Calculated properties

| Crystal | Symmetry | System | Method | Surface energy σ [J/m²] |
|---|---|---|---|---|
| Ti2Ge3Si (100) | Pmma | terminated by Ti2Ge3Si over Ti2Ge3Si | DFT (r2SCAN) | 1.31 |